compound, space group, system, lab value, theory, remark, result
NaFr2SbBr6, Fm-3m, -, -, r²SCAN+rVV10, -, principal EFG component V_zz at the Fr site 0.00 ×10²¹ V/m²; principal EFG component V_zz at the Na site 0.00 ×10²¹ V/m²; principal EFG component V_zz at the Sb site 0.00 ×10²¹ V/m²; principal EFG component V_zz at the Br site 23.9 ×10²¹ V/m²; asymmetry parameter of the electric field gradient at Br 0.00; Br quadrupolar coupling constant C_Q (absolute value) 178 MHz
Ga2TeS2, I41md, -, -, rev-vdW-DF2, -, theoretical energy gap 1.91 eV
MoCaKCl6, P-31c, -, -, r²SCAN+U+rVV10, -, J_s 0.13 T
chalcopyrite Ga2SbAs, -, "Sb-on-Ga antisite defect, at the defect's most favorable μ limit", -, r²SCAN+rVV10 with HSE06 band edges, -, formation energy at the VBM for charge state +2 0.93 eV; formation energy at the VBM for charge state +1 1.28 eV; formation energy at the VBM for charge state 0 1.97 eV; formation energy at the VBM for charge state -1 3.37 eV; formation energy at the VBM for charge state -2 4.60 eV
a-SiO1.042N0.639, -, -, -, r²SCAN+rVV10, a learned potential made the glass; the cells have voids; this method failed its lab check; its conductivities tend to be low, AF thermal conductivity at 600 K 1.40 W/mK
Al7Cu2Pt5, Cmmm, "(001) biaxial strain, ε_∥ = -2.4%, ε_⊥ = 0", -, r²SCAN, -, mean distance to the closest neighbouring atom 2.575 Å; shortest center-to-vertex distance in the Cu coordination polyhedron 2.560 Å; longest Cu–X distance (X = first-shell neighbor) 2.828 Å
GaHf2Sb3, P-4m2, using the Hf2SnSb3 cell parameters, -, r²SCAN, -, "DOS near E_F (about ±0.2 eV) 0.422 states/eV per atom; orientationally averaged unscreened plasma frequency 3.689 eV; ab-plane unscreened plasma frequency 4.225 eV; bulk resistivity × MFP, directional mean 21.67 10⁻¹⁶ Ω m²; ρ_0λ within the basal plane 16.61 10⁻¹⁶ Ω m²"
SnPdZr, F-43m, -, -, HSE06 + spin-orbit coupling, -, "S (undoped, τ ∝ 1/DOS, 300 K) -460 uV/K; S (undoped, τ ∝ 1/DOS, 600 K) -276 uV/K; S (undoped, τ ∝ 1/DOS, 900 K) -202 uV/K"
Ti18Mn3BaO38, P-1, -, -, r²SCAN+U, -, shortest Ti–O bond length 1.84 Å; shortest Mn–O bond length 2.02 Å; shortest Ba–O bond length 2.80 Å
RuY2O7, P-1, -, -, r²SCAN+rVV10, -, cell volume per atom 13.7 Å³ per atom
MgLaAgP2, P3m1, -, -, PET-OMAD-S (machine-learned potential), -, E_f -0.92 eV per atom
NbAgRb2S4, Fddd, "N incorporated on the S sublattice, at the defect's most favorable μ limit", -, r²SCAN+rVV10 with HSE06 band edges, further charges may be stable, formation energy at the VBM for charge state 0 3.33 eV; formation energy at the VBM for charge state -1 4.64 eV
nickel metavanadate, C2/m, -, -, r²SCAN, doubtful: it relaxed to a cell whose proportions differ from the given one's by over 8%, lowest zone-center optical phonon frequency (negative if imaginary) 85.93 cm-1
Mg2InTaN4, I-42m, -, -, r²SCAN, -, largest linear electro-optic coefficient 1.80 pm/V; (n³r)_max 21.3 pm/V; maximum n³r/ε with ε along the applied field 2.13 pm/V
FeCaOSe, P21, -, -, HSE, -, E_f -1.95 eV per atom
Th2Fe17, R-3m, -, -, r²SCAN, -, 400–700 nm absorption cross section per volume of a sphere in water in the small-particle limit 13 μm²/μm³; 700–1350 nm absorption cross section per volume of a sphere in water in the small-particle limit 4.9 μm²/μm³
a-In19Ge47Se34, -, -, -, r²SCAN+rVV10, a learned potential made the glass; this method failed its lab check; its conductivities tend to be low, AF thermal conductivity at 100 K 0.207 W/mK; AF thermal conductivity at 150 K 0.225 W/mK; AF thermal conductivity at 200 K 0.232 W/mK; AF thermal conductivity at 250 K 0.236 W/mK; AF thermal conductivity at 400 K 0.240 W/mK; AF thermal conductivity at 500 K 0.241 W/mK
ScGaAl2N4, P-42m, -, -, GGA-PBEsol, -, lowest zone-center optical phonon frequency (negative if imaginary) 206.7 cm-1; direction-averaged optical dielectric constant 5.706; average κ_L at 300 K 65.29 W/mK; lattice thermal conductivity perpendicular to the c axis at 300 K 66.60 W/mK; phonon thermal conductivity along the c-axis at 300 K 62.66 W/mK; average κ_L at 300 K (isotopically pure) 66.85 W/mK
Al6Cu3Ni, P3m1, -, -, r²SCAN, -, interband contribution to ε_2 at 0.5 eV 29; interband contribution to ε_2 at 0.75 eV 10; interband contribution to ε_2 at 1 eV 13; interband contribution to ε_2 at 1.25 eV 18; interband contribution to ε_2 at 1.5 eV 17; interband contribution to ε_2 at 2 eV 24
Cs2BaI4, C2/m, -, Cs2BaI4 (phase not stated): density = 4.5 g/cm³ (Eu-doped), r²SCAN+rVV10, -, E_above_hull 49 meV per atom; cohesive energy E_c 3.26 eV per atom; density 4.28 g cm⁻³; formation energy with SOC -1.875 eV per atom
In3YS6, P21/m, "S vacancy, Wyck. 2e, frac. coords 0.1 0.25 0.45, defect's lowest-energy growth limit", -, r²SCAN with HSE06 band edges, further charges may be stable, formation energy at the VBM for charge state +2 -1.57 eV; formation energy at the VBM for charge state 0 0.90 eV
α-Al2O3, R-3c, La on Al's site next to a vacancy of O, -, r²SCAN, a lower state of La_Al–v_O(+3) may be missing, "pair binding energy (La(Al)⁺ + V(O)²⁺ ⇌ (La(Al)-V(O))³⁺, energy cost of separating the pair) 2.01 eV"
ZrTiAsP, P63mc, -, -, r²SCAN, -, Ti quadrupolar coupling constant C_Q (absolute value) 10.5 MHz; maximum titanium nuclear quadrupole resonance (NQR) frequency 2.25 MHz; principal EFG component V_zz at the As site -1.22 ×10²¹ V/m²; asymmetry parameter of the electric field gradient at As 0.00; As quadrupolar coupling constant C_Q (absolute value) 9.21 MHz; maximum arsenic nuclear quadrupole resonance (NQR) frequency 4.60 MHz
Na2LaBiTe4, P2/m, -, -, r²SCAN shifted to the HSE06 gap + spin-orbit coupling, -, "refractive index (589 nm, nearly ⊥ ab plane) 3.79; RI at 589 nm (along b) 4.63; refractive index n at 5° from [100] (λ = 589 nm) 4.62"